{"formula": "tetragonal Al1 Be1 In1 Te4", "sg": "I4̄, no. 82", "xc": "r2SCAN+rVV10", "unit cell volume [Å³]": 422.9, "number of formula units Z": 2}
{"formula": "cubic Ca3 O5 Pb1", "sg": "P4̄3m, no. 215", "xc": "DFT-LDA", "unit-cell volume (Z = 1) [Å³]": 140.9, "volume per atom [Å³]": 15.66}
{"formula": "MgCo6Sn6", "sg": "P6/mmm", "xc": "MACE-MPA-0 (machine-learned potential)", "volume of the unit cell [Å³]": 211.2, "number of atoms in the cell": 13}
{"formula": "hexagonal Bi1 Lu1 Ni1", "sg": "P6₃mc, no. 186", "xc": "r2SCAN meta-GGA", "cell volume (Z = 2) [Å³]": 125.1, "volume per atom [Å³]": 20.85}